We ran DFT-r2SCAN on Mg on Ga's site next to a vacancy of As in zinc-blende GaAs (F-43m) (remark: v_As can rearrange into a lower defect) and found that its binding energy ((Mg_Ga-V_As)²⁺ from Mg_Ga⁻ + V_As³⁺, positive means attraction) is 1.07 eV, its binding energy ((Mg_Ga-V_As)⁰ from Mg_Ga⁻ + V_As⁺, positive means attraction) is 0.88 eV, its binding energy ((Mg_Ga-V_As)⁻ from Mg_Ga⁻ + V_As⁰, positive means attraction) is 0.80 eV and its binding energy ((Mg_Ga-V_As)²⁻ from Mg_Ga⁻ + V_As⁻, positive means attraction) is 0.35 eV. When substitutional germanium on the yttrium site next to a hydrogen interstitial defect in cubic yttrium sesquioxide (Ia-3) is calculated with DFT-HSE06, the binding energy ((Ge_Y-H_i)²⁺ from Ge_Y⁺ + H_i⁺, positive means attraction) is 0.31 eV, the binding energy ((Ge_Y-H_i)⁰ from Ge_Y⁺ + H_i⁻, positive means attraction) is 0.84 eV and the binding energy ((Ge_Y-H_i)²⁻ from Ge_Y⁻ + H_i⁻, positive means attraction) is -0.13 eV. We ran DFT-HSE06 on substitutional scandium on the hafnium site next to substitutional tantalum on the hafnium site in hafnium zirconate (HfZrO4) (Pc) (ordered alloy structure) and found that its binding energy ((Sc_Hf-Ta_Hf)⁺ from Sc_Hf⁰ + Ta_Hf⁺, positive means attraction) is 0.07 eV, its binding energy ((Sc_Hf-Ta_Hf)⁰ from Sc_Hf⁻ + Ta_Hf⁺, positive means attraction) is 0.21 eV and its binding energy ((Sc_Hf-Ta_Hf)⁻ from Sc_Hf⁻ + Ta_Hf⁰, positive means attraction) is 0.04 eV. We ran PBE0 on substitutional lanthanum on the hafnium site next to silicon on the hafnium site in hafnium(IV) silicate (HfSiO4) (I41/amd) and found that its binding energy ((La_Hf-Si_Hf)⁰ from La_Hf⁻ + Si_Hf⁺, positive means attraction) is 0.81 eV, its binding energy ((La_Hf-Si_Hf)⁻ from La_Hf⁻ + Si_Hf⁰, positive means attraction) is 0.34 eV, its binding energy ((La_Hf-Si_Hf)²⁻ from La_Hf⁻ + Si_Hf⁻, positive means attraction) is 0.11 eV and its binding energy ((La_Hf-Si_Hf)³⁻ from La_Hf⁻ + Si_Hf²⁻, positive means attraction) is -0.33 eV. We ran DFT-r2SCAN on a molybdenum vacancy next to a sulfur vacancy in 2H-moly disulfide (remark: a lower state of v_Mo–v_S(-1) may be missing) and found that its binding energy ((V_Mo-V_S)⁻ from V_Mo⁻ + V_S⁰, positive means attraction) is 2.10 eV. When substitutional aluminum on the lanthanum site next to interstitial oxygen in hexagonal lanthanum sesquioxide is calculated with PBE0 (remark: the host may rearrange around Al_La–O_i(+2); the host may rearrange around O_i(+2)), the binding energy ((Al_La-O_i)²⁺ from Al_La⁰ + O_i²⁺, positive means attraction) is 0.48 eV. When C on N's site next to Li on Al's site in wurtzite AlN (P63mc) is calculated with PBE0 (remark: C_N–Li_Al(+2) has rearranged away from the named sites; C_N–Li_Al can rearrange into a lower defect), the binding energy ((C_N-Li_Al)²⁺ from C_N⁺ + Li_Al⁺, positive means attraction) is 4.30 eV. When Ga on In's site next to Zn on In's site in bixbyite In2O3 (Ia-3) is calculated with DFT-r2SCAN, the binding energy ((Ga_In-Zn_In)⁰ from Ga_In⁰ + Zn_In⁰, positive means attraction) is 0.00 eV and the binding energy ((Ga_In-Zn_In)⁻ from Ga_In⁰ + Zn_In⁻, positive means attraction) is -0.01 eV. We ran DFT-HSE06 on La on Al's site next to a vacancy of O in alpha-Al2O3 (R-3c) (remark: a lower state of La_Al–v_O(+3) may be missing) and found that its binding energy ((La_Al-V_O)³⁺ from La_Al⁺ + V_O²⁺, positive means attraction) is 2.03 eV. When a substitutional indium impurity next to a substitutional tin impurity in diamond-cubic germanium (Fd-3m) is calculated with DFT-HSE06, the binding energy (Fermi level at the valence band maximum, positive means attraction) is -0.16 eV, the binding energy (Fermi level in the middle of the gap, positive means attraction) is -0.16 eV, the binding energy (Fermi level at the conduction band minimum, positive means attraction) is -0.16 eV and the binding energy (neutral defects, positive means attraction) is -0.16 eV. When substitutional gallium on the silicon site next to a silicon vacancy in 4H-carborundum (P63mc) is calculated with DFT-HSE06 (remark: Ga_Si–v_Si can rearrange into a lower defect; v_Si can rearrange into a lower defect), the binding energy ((Ga_Si-V_Si)²⁻ from Ga_Si⁻ + V_Si⁻, positive means attraction) is -0.56 eV and the binding energy ((Ga_Si-V_Si)³⁻ from Ga_Si⁻ + V_Si²⁻, positive means attraction) is -0.81 eV. When substitutional barium on the hafnium site next to substitutional silicon on the hafnium site in baddeleyite-type hafnium(IV) oxide is calculated with DFT-HSE06 (remark: some electrons of Si_Hf(-2) may be the host's own), the binding energy (Fermi level at the conduction band minimum, positive means attraction) is -0.29 eV.